Simulation summary

Formula  Space group  Theory  Superconducting temperature at other mu star (0.10) [K]  Superconducting temperature at other mu star (0.16) [K]
CaMg2Au  Cmcm  PBEsol with spin–orbit coupling  0.00  0.00